DFT results

Crystal  Space group  Theory  Result
SnPbNSb  P3m1  PBE  conventional cell volume 97.16 Å³; number of atoms in the cell 4; volume per atom 24.29 Å³
Ti₅Hf₂N₇  Immm  GFN1-xTB (tight binding)  conventional cell volume (Z = 2) 266.2 Å³